Calculated properties

| Compound | Symmetry | Theory | Result |
|---|---|---|---|
| ZrTiO₄ | P2₁2₁2 | DFT (r2SCAN) | quadrupole coupling size (Ti) 27.7 MHz; highest NQR line (Ti) 5.94 MHz |
| La8Cu2Al | C2/m | DFT (r2SCAN) | quadrupole coupling size (Al) 4.84 MHz; highest NQR line (Al) 1.39 MHz |
| Sc₁₀Al₃Sb₃ | P6̄2m | DFT (r2SCAN) | quadrupole coupling size (Sb) 147 MHz; highest NQR line (Sb) 44.0 MHz |
| MgTi₂W | P4/mmm | DFT (r2SCAN) | quadrupole coupling size (Ti) 14.5 MHz; highest NQR line (Ti) 3.10 MHz; field gradient Vzz (W) 19.1 ×10²¹ V/m²; field gradient's asymmetry (W) 0.00 |